r2SCAN+rVV10 gives K2CuIn3Se6 (C2/c) a computed band-gap energy of 1.11 eV.
HSE06 gives the (110) surface of CoNiCu3Al5 (P4mm) (8.2 Å film) a computed band-gap energy of 0.00 eV.